formula  space group  functional  absorption of a small sphere in water (400 to 700 nm) [μm²/μm³]  absorption of a small sphere in water (700 to 1350 nm) [μm²/μm³]
Ni2RuIr  I-4m2  DFT-r2SCAN  6.9  2.0